Computed values

With r2SCAN+rVV10, we obtain for CaTe2F10 in C2/c an EFG tensor eigenvalue V<sub>zz</sub> for Ca of 1.32 ×10²¹ V/m², an EFG asymmetry parameter η at the Ca site of 0.56, a magnitude of C<sub>Q</sub>(Ca) of 1.30 MHz, a maximum calcium nuclear quadrupole resonance (NQR) frequency of 0.269 MHz, an EFG tensor eigenvalue V<sub>zz</sub> for Te of -40.4 ×10²¹ V/m² and an EFG asymmetry parameter η at the Te site of 0.05.
Calculations on F3 K1 O3 Rb2 W1 in Fmm2 with r2SCAN meta-GGA yield an EFG tensor eigenvalue V<sub>zz</sub> for Rb of -3.48 ×10²¹ V/m², an EFG asymmetry parameter η at the Rb site of 0.52, a magnitude of C<sub>Q</sub>(Rb) of 11.2 MHz, a maximum rubidium nuclear quadrupole resonance (NQR) frequency of 5.86 MHz, an EFG tensor eigenvalue V<sub>zz</sub> for K of 1.23 ×10²¹ V/m² and an EFG asymmetry parameter η at the K site of 0.80.
With r2SCAN+rVV10, we obtain for Se1 Te3 in Cmmm a N(E<sub>F</sub>) including spin-orbit coupling of 0.57 per eV per atom.
Calculations on Al6 Au1 Ba2 Si4 in R-3m with r2SCAN meta-GGA yield a second-order elastic constant C<sub>11</sub> of 133 GPa, a second-order elastic constant C<sub>12</sub> of 38.2 GPa, a second-order elastic constant C<sub>13</sub> of 35.9 GPa, a second-order elastic constant C<sub>33</sub> of 124 GPa, a second-order elastic constant C<sub>44</sub> of 35.4 GPa and a second-order elastic constant C<sub>14</sub> of 13.6 GPa.
Calculations on the (001) surface plane of B1 Ca2 H1 N2 in Pnma (outermost layer Ca, subsurface N, from the bulk band edges) with HSE06 hybrid DFT yield an E<sub>vac</sub> − E<sub>CBM</sub> of 1.32 eV.
Calculations on As1 Co1 Te1 in P2<sub>1</sub>3 with r2SCAN meta-GGA yield an E_above_hull of 33 meV/atom, a cohesion energy of 3.48 eV/atom, a ρ<sub>calc</sub> of 8.08 g/cm3 and a spin-orbit-corrected formation energy per atom of -0.184 eV/atom.
With r2SCAN meta-GGA, we obtain for As2 Fe1 La2 O2 Ru1 in P-4m2 a closest La–O contact distance of 2.38 Å, a closest Fe–As contact distance of 2.43 Å and a closest Ru–As contact distance of 2.43 Å.
Calculations on Al4 Ge3 O12 in C2/m with r2SCAN meta-GGA yield a total magnetic moment per atom of 0.00 μ_B/atom.
Calculations on Li2Si2O5 in Pbcn with r2SCAN meta-GGA yield a root mean square displacement (RMSD) of O along the crystallographic a axis at 298 K of 0.096 Å, an O rms displacement from equilibrium along b, ⟨u_b²⟩^(1/2), at 298 K of 0.088 Å and an rms vibrational amplitude of oxygen in the c direction at 298 K of 0.095 Å.
Calculations on Au2 O4 Pd1 in P4/ncc with r2SCAN meta-GGA yield an rms vibrational amplitude of palladium along a single axis at T = 0 K of 0.031 Å, an rms vibrational amplitude of gold along a single axis at T = 0 K of 0.027 Å and an rms vibrational amplitude of oxygen along a single axis at T = 0 K of 0.055 Å.
With r2SCAN+rVV10, we obtain for Au1 H2 K3 in P2<sub>1</sub>/m an E(VB) − E(VB−1) of 0.00 eV.
With r2SCAN meta-GGA, we obtain for Cu2 Rh1 Zn5 in I4/mmm an intraband plasma frequency of 6.42 eV, a Fermi-surface rms average of v<sub>F</sub> of 8.94 ×10⁵ m/s, a ρ·λ of 11.0 ×10⁻¹⁶ Ω m², a plasma frequency along the direction where it is lowest of 5.07 eV, a Drude plasma energy (maximum over directions) of 6.99 eV and a resistivity scaling figure of merit ρλ for the best axis of 9.38 ×10⁻¹⁶ Ω m².
With r2SCAN+rVV10, we obtain for F3 O1 V1 in P2<sub>1</sub>/c an effective mass of holes in the b direction of 13 m_e, a hole effective mass at 19 degrees from the crystallographic a direction of 18 m_e and a m<sub>h</sub>* (19° from c*) of 29 m_e.
With r2SCAN meta-GGA, we obtain for Al1 La1 N1 Y2 in P4/mmm a number of electrons in occupied 5d states per La atom of 2.1, an occupied La 5d band centre relative to E<sub>F</sub> of -2.11 eV, a number of electrons in occupied 4f states per La atom of 0.2, an occupied La 4f band centre relative to E<sub>F</sub> of -2.28 eV, a number of electrons in occupied 4d states per Y atom of 1.8 and an occupied Y 4d band centre relative to E<sub>F</sub> of -2.06 eV.
Calculations on C<sub>14</sub>H<sub>14</sub>Cl<sub>2</sub>CuN<sub>2</sub>O<sub>2</sub> in P-1 with r2SCAN+rVV10 yield a N<sub>V</sub> (300 K) of 1e+21 cm^-3, a VB1–VB2 splitting in the spin channel of the VBM of 0.43 eV and an energy spacing ΔE between the α- and β-spin valence-band tops of 0.04 eV.
With r2SCAN+U, we obtain for C2 Mn1 O6 Zn1 in R-3 (temp. 600 K) a grain-interior phonon thermal conductivity parallel to a at 100 nm grain size of 2.7 W/mK, a lattice thermal conductivity along the b axis within a single 100 nm grain of 2.7 W/mK and a κ<sub>L</sub> ∥ c (within one 100 nm grain) of 2.2 W/mK.
With r2SCAN+rVV10, we obtain for Cd1 Cl2 Pt1 Te2 in P-3m1 a ΔE<sub>f</sub> of -0.90 eV/atom.
With r2SCAN meta-GGA, we obtain for La5 Si2 Sn2 in Cmce a (ρλ)_max (worst transport axis) of 194 ×10⁻¹⁶ Ω m² and a transport spin polarisation of 19 %.
Calculations on the (113) surface plane of B4 Mo3 Ti3 in Amm2 with r2SCAN meta-GGA yield a surface formation energy of 3.20 J/m^2.
Calculations on a film of WS<sub>2</sub>(0001) [P6<sub>3</sub>/mmc] on SnO<sub>2</sub>(100) [P4<sub>2</sub>/mnm], coincidence cell 2 with r2SCAN+rVV10 yield a work of separation of 0.330 J/m^2, a shortest nearest-neighbor distance across the interface of 3.00 Å and a dipole potential step across the interface of -0.757 eV.
With r2SCAN meta-GGA, we obtain for Mg6Ag5Al in Immm an imaginary part of the dielectric constant due to interband transitions at 0.5 eV of 68, an imaginary part of the dielectric constant due to interband transitions at 0.75 eV of 40, an imaginary part of the dielectric constant due to interband transitions at 1 eV of 22, an imaginary part of the dielectric constant due to interband transitions at 1.25 eV of 23, an imaginary part of the dielectric constant due to interband transitions at 1.5 eV of 32 and an imaginary part of the dielectric constant due to interband transitions at 2 eV of 21.
Calculations on S2 Se4 Sn3 in P-3m1 (constrained to the Zr<sub>3</sub>S<sub>2</sub>Se<sub>4</sub> lattice) with LDA (VWN) yield a calculated minimum direct band gap of 0.800 eV.
With r2SCAN+rVV10, we obtain for SrLa2P in R3m a total magnetic moment per atom of 0.21 μ_B/atom.
Calculations on C<sub>14</sub>H<sub>18</sub>Co<sub>2</sub>N<sub>2</sub>O<sub>14</sub> in P-1 with r2SCAN+U+rVV10 yield a hole effective mass at 2 degrees from the crystallographic a direction of 10 m_e and a hole effective mass m<sub>h</sub>* at 18° from the b* axis of 35 m_e.
With r2SCAN+rVV10, we obtain for Ag2 Nb1 Se4 Ti1 in Cm (remark: the magnetic order is undecided) a total magnetic moment per atom of 0.13 μ_B/atom.
Calculations on Cd2 Mg1 S3 in Immm with r2SCAN meta-GGA (remark: without LO-TO splitting) yield a maximum zone-center phonon frequency (no LO-TO splitting) of 262 cm⁻¹.
With r2SCAN meta-GGA, we obtain for Rh6 Ti5 Zn1 in Immm an imaginary part of the dielectric constant due to interband transitions at 3 eV of 24 and an imaginary part of the dielectric constant due to interband transitions at 5 eV of 11.
With DD-RSH-CAM, we obtain for a vacant Se site in Cd1 Se1 in P6<sub>3</sub>mc (2b site (1/3, 2/3, 0.44)) (remark: further charges may be stable) a (+2/0) thermodynamic transition level above the valence band edge of 1.46 eV and a (+2/0) thermodynamic transition level below the conduction band edge of 0.60 eV.
Calculations on Ag1 Cl1 Te1 in C2/m with r2SCAN+rVV10 yield a number of electrons in occupied 4d states per Ag atom of 9.7, an occupied Ag 4d band centre relative to E<sub>F</sub> of -4.19 eV, a number of electrons in occupied 5s states per Te atom of 1.9, an occupied Te 5s band centre relative to E<sub>F</sub> of -11.56 eV, a number of electrons in occupied 5p states per Te atom of 4.0 and an occupied Te 5p band centre relative to E<sub>F</sub> of -3.18 eV.
Calculations on a substitutional Cl impurity at the F site in Ba1 F6 Rh1 in R-3m (1 in every 18 substituted) with HSE06 hybrid DFT yield a density of states N(E) averaged over approximately E<sub>F</sub> ± 0.4 eV of 0.000 states/eV per atom, a net μ<sub>spin</sub> per cell of 3 μB and a max. atomic spin moment m<sub>s</sub> of 0.676 μB.
Calculations on B1 Fe3 in Cmcm with r2SCAN meta-GGA yield an average Bader charge of Fe of 0.27 e and an average Bader charge of B of -0.81 e.
With r2SCAN meta-GGA, we obtain for Gd1 N1 in Fm-3m an average Bader charge of Gd of 1.84 e and an average Bader charge of N of -1.84 e.